Simulation summary

Cd2HgS3 (space group Cc) | PET-OMat-S (machine-learned potential) | volume of the conventional unit cell: 634.0 Å³ | number of formula units Z: 4
GaAl2P3 (space group Imm2) | PBEsol | volume of the conventional unit cell (12 atoms): 244.2 Å³ | volume per atom: 20.35 Å³
Na2Sr2AsCl3 (space group R-3m) | r2SCAN+rVV10 | volume of the conventional unit cell (hexagonal axes, Z = 3): 637.9 Å³
MnFe4Ga (space group P3m1) | r2SCAN | volume of the conventional unit cell: 72.24 Å³ | number of atoms in the cell: 6 | volume per atom: 12.04 Å³
Mn4SbTe4 (space group I-4) | r2SCAN | volume of the conventional unit cell (18 atoms): 567.7 Å³
TcRh2 (space group Cmcm) | PBEsol | volume of the conventional unit cell (Z = 4): 162.7 Å³ | volume per atom: 13.56 Å³
AlOF (space group Pmmn) | PBE+D3(BJ) | volume of the conventional unit cell: 60.22 Å³ | number of atoms in the cell: 6
WMoIrNi (space group Pmmm) | LDA | volume of the conventional unit cell: 54.26 Å³ | number of formula units Z: 1 | volume per atom: 13.56 Å³